crystal  symmetry  theory  result
KAlSe₂  I-42d, #122  r2SCAN  unit cell volume 458.6 Å³; number of atoms in the cell 16
Ti2Cu3  I4/mmm  HSE06  unit cell volume (Z = 2) 139.1 Å³
Hf₃Zr₄Sc₅Co₂Bi₄  Amm2, #38  r2SCAN+rVV10  unit cell volume (Z = 2) 778.5 Å³
SrAu₂SnS₄  I222, #23  PBEsol  unit cell volume 390.2 Å³; number of formula units Z 2
LiSi₂Sb₃  Imm2, #44  r2SCAN+SOC  unit cell volume (12 atoms) 335.3 Å³; volume per atom 27.94 Å³
GeRu2O7  Pnma  r2SCAN+rVV10  unit cell volume (Z = 4) 440.4 Å³
Zr₄Ru  R-3m, #166  BEEF-vdW  unit cell volume (hexagonal axes) 310.4 Å³; number of atoms in the cell 15; volume per atom 20.69 Å³
CdSnAsP  I2₁2₁2₁, #24  rev-vdW-DF2  unit cell volume (Z = 4) 436.4 Å³